Formula & Symmetry & Case & Method & Remark & Result \\
\hline
Pd$_{3}$Sc$_{2}$Sr & P4/mmm & - & r²SCAN & - & width of the photon-energy range with hyperbolic dispersion 0.00 eV; average imaginary part of the interband relative permittivity (800–2500 nm) 23 \\
BrCs₂IK₂O & I4mm & on the lattice of Cs2Rb2OIBr & r²SCAN & - & lowest ω$_{opt}$(Γ) (< 0 if imaginary) 30.58 1/cm; mean electronic dielectric constant ε$_{∞}$ 2.668; static refractive index n(0) averaged over directions 1.633 \\
alpha-Ta$_{2}$SrO$_{6}$ & - & - & r²SCAN & - & stiffness coefficient c$_{11}$ 235 GPa; stiffness coefficient c$_{12}$ 50.4 GPa; stiffness coefficient c$_{13}$ 110 GPa; stiffness coefficient c$_{22}$ 346 GPa; stiffness coefficient c$_{23}$ 63.7 GPa; stiffness coefficient c$_{33}$ 215 GPa \\
C$_{7}$H$_{5}$N$_{3}$S$_{2}$ & P2$_{1}$/c & - & r2SCAN+rVV10 & - & formation energy per atom 0.08 eV atom⁻¹ \\
Co$_{2}$Ca$_{2}$O$_{5}$ & Cc & - & PBE+U & - & magnetization M 0.00 Bohr magnetons per atom \\
Sc3Ir2Co & Cmmm & (010) surface, 13.4 Å film & HSE & doubtful & workfunction 3.91 eV \\
CaN$_{4}$H$_{16}$B$_{2}$ & C2/m & - & r2SCAN+rVV10 & - & theoretical band gap 6.18 eV \\
Bi$_{2}$Ba$_{2}$O$_{2}$S$_{3}$ & C2/m & - & GGA-PBEsol & - & lowest ω$_{opt}$(Γ) (< 0 if imaginary) 49.27 1/cm; mean electronic dielectric constant ε$_{∞}$ 7.907; static refractive index n(0) averaged over directions 2.812 \\
PbSnSSe & P2/m & -0.5% uniaxial strain along [100] & r2SCAN+rVV10 & - & mean atomic volume 26.5 Å³ per atom \\
CrTi$_{17}$O$_{3}$ & R3m & - & GGA-PBEsol & - & magnetization M 0.00 Bohr magnetons per atom \\
Ti$_{3}$S$_{4}$Te$_{2}$ & P-3m1 & -2.25% biaxial (0001) strain at constant perpendicular cell length & mBEEF & - & N(E) within ~0.2 eV of E$_{F}$ 0.366 states/eV per atom \\
GaInAg$_{2}$O$_{4}$ & P-3m1 & 600 K & r²SCAN & - & κ$_{ph}$ ∥ a 5.1 W/(m K); κ$_{L}$ along b 5.1 W/(m K); lattice thermal conductivity along the c axis 7.8 W/(m K) \\
ZnMg$_{2}$O$_{3}$ & P4/nmm & - & vdW-DF2 & - & mean atomic volume 10.2 Å³ per atom \\
Al$_{2}$ZnMg$_{3}$Y$_{3}$ & P-62m & - & r²SCAN & - & unscreened plasma frequency 2.53 eV; RMS Fermi velocity 3.39 ×10⁵ m/s; resistivity–mean free path product (ρλ) 30.6 ×10⁻¹⁶ Ω m²; lowest free-carrier plasma energy 1.79 eV; ħω_p (max) 3.58 eV; ρ × λ (best axis) 15.7 ×10⁻¹⁶ Ω m² \\
AlPt$_{2}$MgBa(100) surface & I-4m2 & 4.3 Å slab & rVV10 & - & workfunction 2.92 eV \\
CrV$_{3}$B$_{4}$ & Pmm2 & - & r²SCAN & - & L* value 77; CIELAB a* 4; yellowness (b*) 5; C* value in CIELAB color space 6 \\
Sn$_{4}$InAg$_{15}$ & P4/mmm & - & r²SCAN & - & unscreened plasma frequency 7.06 eV; RMS Fermi velocity 11.0 ×10⁵ m/s; resistivity–mean free path product (ρλ) 11.3 ×10⁻¹⁶ Ω m²; lowest free-carrier plasma energy 6.56 eV; ħω_p (max) 7.30 eV; ρ × λ (best axis) 10.5 ×10⁻¹⁶ Ω m² \\
orthorhombic Pt₂ScLaMg & F222, No. 22 & - & r²SCAN & - & N(E) within ~0.4 eV of E$_{F}$ 0.696 states/eV per atom \\
MgMnVP$_{2}$O$_{8}$F$_{2}$ & P-1 & - & r2SCAN+U shifted to the HSE06 gap & - & 589 nm refractive index for polarization 31° off the c-axis 0.79; refractive index at 589 nm for light polarized at 6° to a 1.44; real part of the refractive index at 589 nm with the electric field 49° off the b axis 1.78 \\
TmTaO4 & P2/c & (010) surface, ending in 2 O over Tm, from the bulk band edges & HSE & 4f levels left out & surface electron affinity χ 3.12 eV \\
Sn$_{4}$Pt$_{2}$Ba$_{3}$ & C2/m & - & r²SCAN & - & width of the photon-energy range with hyperbolic dispersion 0.22 eV; average imaginary part of the interband relative permittivity (800–2500 nm) 18 \\
Cu$_{7}$As & Pmmn & - & r2SCAN+rVV10 & - & closest Cu–Cu contact distance 2.49 angstrom; shortest Cu–As bond length 2.55 angstrom \\
GaSbO$_{3}$ & Cc & - & r²SCAN & - & stiffness coefficient c$_{46}$ -2.1 GPa \\
ZrHf$_{4}$S$_{4}$Se$_{6}$ & Cm & two-dimensional structure, 1-layer-thick film & r2SCAN+D3(BJ) & - & energy of cleavage 0.34 J m-2 \\
B3 ZnO & - & -0.8% uniaxial deformation along [110] & GGA-PBEsol & - & lowest ω$_{opt}$(Γ) (< 0 if imaginary) 384.8 1/cm \\
F-43m CdTe(110) on P-4m2 Si3Ge(112) [diamond structure (110)] & - & - & r2SCAN+rVV10 & - & ideal work of separation 1.13 J m-2; minimum atom–atom distance between film and substrate 2.46 angstrom; dipole potential step across the interface -0.66 eV \\
PtNiNb & C2/c & - & PET-OMat-S (machine-learned potential) & - & formation energy per atom -0.47 eV atom⁻¹ \\
PbMgCd$_{4}$O$_{8}$H$_{6}$F$_{4}$ & Pm & - & r2SCAN+rVV10 & - & density 5.76 g/cm3; ΔE vs. competing phases 9 meV per atom; atomization energy per atom 3.79 eV atom⁻¹ \\
Zr4Pd2N & Fd-3m & - & r²SCAN & - & principal EFG component V$_{zz}$ at the N site 0.59 ×10²¹ V/m²; quadrupole asymmetry parameter for nitrogen 0.00; abs(C$_{Q}$) for N 0.291 MHz; highest NQR transition frequency for N 0.218 MHz \\
Sn$_{2}$Zn$_{3}$Y$_{3}$ & Cmcm & - & r²SCAN & - & principal EFG component V$_{zz}$ at the Sn site 7.07 ×10²¹ V/m²; quadrupole asymmetry parameter for tin 0.20 \\
Pt3Al & Pm-3m & +1.6% biaxial strain in the (110) plane, other dimensions held & HISS+SOC & - & N(E) within ~0.2 eV of E$_{F}$ 0.485 states/eV per atom; average v$_{F}$ 4.236 10⁵ m/s; E(ε) − E(0) 12.79 meV per atom; average in-plane stress (tensile positive) 8.611 GPa \\
InPtAu$_{2}$ & I4/mmm & - & r²SCAN & - & ρ$_{ph}$(300 K) in the ab plane 12.86 uOhm cm; ρ$_{c}$ (phonon-limited, 300 K) 14.07 uOhm cm; λ 0.591; electron mean free path (EMFP) at 300 K 7.764 nm \\